Cu2SO5 in C2/m, Bi_Cu center (4-fold site), dopant: Bi, 25% by DFT (PBEsol) (remark: doubtful: the moment doesn't fit the electron count, so bands are partly filled on this k-mesh) => density of states within about 0.4 eV of the Fermi energy 0.303 states/eV per atom, spin polarization ratio near the Fermi energy -39.03 %, total spin magnetic moment of the cell 1.86 Bohr magnetons, maximum spin magnetic moment on a single atom 0.511 Bohr magnetons